Ga4Ir2Ca3 [C2/m]
functional: r²SCAN
closest Ir–Ga contact distance: 2.50 Å
closest Ca–Ga contact distance: 3.07 Å

PuOSe [P4/nmm]
functional: r²SCAN
closest Pu–O contact distance: 2.33 Å
closest Pu–Se contact distance: 3.04 Å

AlIrRuSc [F-43m]
functional: r²SCAN
intraband plasma frequency: 5.47 eV
RMS Fermi velocity: 5.23 ×10⁵ m/s
interconnect figure of merit ρλ: 9.18 ×10⁻¹⁶ Ω m²

Zn6AuPt2 [C2/m]
functional: r²SCAN
Im ε_inter at ħω = 0.5 eV: 75
Im ε_inter at ħω = 0.75 eV: 58
Im ε_inter at ħω = 1 eV: 39
Im ε_inter at ħω = 1.25 eV: 29
Im ε_inter at ħω = 1.5 eV: 21
Im ε_inter at ħω = 2 eV: 16

(1 0 0)-oriented L21 GaVCo2 surface, outermost layer half a layer of Co, subsurface VGa
functional: r²SCAN
vacuum work function: 4.14 eV

CH7F5N6O2S [P-1]
functional: r2SCAN+rVV10
G-modulus: 7.6 GPa
Young's modulus (Y): 20.0 GPa
Poisson's ratio σ: 0.32
density: 2.14 g cm⁻³
bulk modulus under hydrostatic loading: 16.8 GPa
universal anisotropy index (5G_V/GR + KV/KR − 6): 3.4

RhTl2Li3O6 [C2/m]
functional: HSE
theoretical smallest valence-to-conduction band separation at the same k-point: 2.02 eV
theoretical Eg^SOC: 1.72 eV
theoretical minimum direct band gap with spin-orbit coupling: 2.02 eV

GaInO2 [R-3m], electron carriers
functional: r2SCAN with spin–orbit coupling
remark: The undoped crystal's own electrons and holes change the coefficient by 10 μV/K or more up to 10²⁰ per cm³ at 300 K, up to 10²⁰ at 600 K and up to 10²⁰ at 900 K, and the second set's often at heavier doping and lower temperature too. Those values, of which some even have their sign reversed, hang on the overlap, and on giving electrons and holes the same relaxation time. r2SCAN can close a real gap. HSE06 gives these bands a gap of 0.05 eV
absolute Seebeck coefficient S(T = 900 K) at doping level N = 1e+18 cm⁻³: 34 μV/K
absolute Seebeck coefficient S(T = 900 K) at doping level N = 1e+19 cm⁻³: 30 μV/K
absolute Seebeck coefficient S(T = 900 K) at doping level N = 1e+20 cm⁻³: -22 μV/K
absolute Seebeck coefficient S(T = 900 K) at doping level N = 1e+21 cm⁻³: -107 μV/K

NiSc2N2 [I4/mmm]
functional: r²SCAN
⟨ε2^inter⟩ (800–2500 nm): 25

PtMgBa3O6 [R-3c]
functional: r²SCAN
K/G: 2.09
longitudinal acoustic velocity: 5.00 km/s
shear-wave speed cs: 2.70 km/s
Debye-averaged speed of sound: 3.01 km/s
θD: 361 K
minimum lattice contribution to the thermal conductivity: 0.94 W/mK

Mg2BaSi2O7 [Pnma]
functional: HSE
theoretical VBM–CBM gap: 6.09 eV

Cd7ZnSe8 [Cm], neutral Se vacancy (site 2 of 8), 32-atom cell, from the pure elements
functional: HSE
ΔEf: 3.07 eV

Ca2YNbO6 [P21/c]
functional: r²SCAN
density: 4.55 g cm⁻³
ΔE vs. competing phases: 10 meV atom⁻¹
cohesive energy Ec: 6.57 eV atom⁻¹

Ti3Co5Al4 [Pmm2], +3% biaxial strain in the (010) plane
functional: r²SCAN
remark: doubtful
total magnetic moment per atom: 0.17 μB/atom

Co4TaSc3 [Pmmm]
functional: r²SCAN
unsigned on-site spin magnetic moment (Sc, w/ SOC): 0.29 μB
unsigned on-site spin magnetic moment (Ta, w/ SOC): 0.25 μB
unsigned on-site spin magnetic moment (Co, w/ SOC): 1.23 μB
total spin magnetization with SOC: 2.24 μB per formula unit

Zr7Ca2O16 [C2/m]
functional: r²SCAN
theoretical VBM–CBM gap: 4.07 eV